At the MACE-MPA-0 (machine-learned potential) level, silver arsenate (R3c, No. 161) shows a cell volume V (hexagonal axes, 48 atoms) of 743.7 Å³ and a volume per atom of 15.49 Å³. At the PET-OMat-S (machine-learned potential) level, NiAs-type IrSn shows a cell volume V (Z = 2) of 79.67 Å³. According to PBEsol, AuAgZn$_2$ (Fm$\bar{3}$m, No. 225) has a cell volume V (16 atoms) of 243.3 Å³. According to r2SCAN+D3(BJ), C$_6$H$_{14}$Cl$_4$CoAs$_2$ (P2$_1$/c, No. 14) has a cell volume V of 1260 Å³ and a number of formula units Z of 4. At the r2SCAN level, Li$_2$Al$_5$H (I4mm, No. 107) shows a cell volume V of 235.8 Å³, a number of atoms in the cell of 16 and a volume per atom of 14.74 Å³. According to r2SCAN, Ta$_3$Co$_8$Ni (P4/mmm, No. 123) has a cell volume V (12 atoms) of 142.2 Å³ and a volume per atom of 11.85 Å³. At the PBEsol level, BaScAg$_2$Sb$_4$ (P4mm, No. 99) shows a cell volume V of 210.5 Å³ and a number of atoms in the cell of 8. According to PBEsol, SrLi$_2$SiTe$_4$ (I222, No. 23) has a cell volume V of 463.6 Å³, a number of atoms in the cell of 16 and a volume per atom of 28.97 Å³.